DFT results

| crystal | space group | theory | result |
|---|---|---|---|
| monoclinic YTiO3 | Cc, No. 9 | r2SCAN+U | phonon entropy Sph(50 K) 4.0 J/(mol K); phonon entropy Sph(100 K) 18.5 J/(mol K); phonon entropy Sph(200 K) 57.0 J/(mol K); phonon entropy Sph(298 K) 92.0 J/(mol K); phonon entropy Sph(600 K) 168.0 J/(mol K); phonon entropy Sph(1000 K) 229.0 J/(mol K) |
| triclinic Ni2Ir2Cu | P-1, No. 2 | DFT-r2SCAN | E above hull 58 meV per atom; cohesive energy per atom 5.45 eV/atom; density of states at the Fermi level 1.00 per eV per atom; band-structure Sommerfeld coefficient γ_band 11.75 mJ/(mol K²); calculated density 15.3 g/cc; DFT+SOC formation energy 0.028 eV/atom |